DFT results

Compound & Space group & Case & Theory & Remark & Result \\
\hline
Ca4PtAu & P4/mmm & - & r2SCAN & - & average partial charge on calcium by Bader partitioning 1.27 e; average partial charge on platinum by Bader partitioning -2.66 e; average partial charge on gold by Bader partitioning -2.44 e \\
sapphire (aluminum(III) oxide) & - & ruthenium interstitial, under the most favorable growth conditions for the defect & r2SCAN with HSE06 band edges & further charges may be stable & defect formation energy at the valence band maximum (q = -2) 25.10 eV; defect formation energy at the valence band maximum (q = -3) 33.68 eV; defect formation energy at the valence band maximum (q = -4) 41.48 eV \\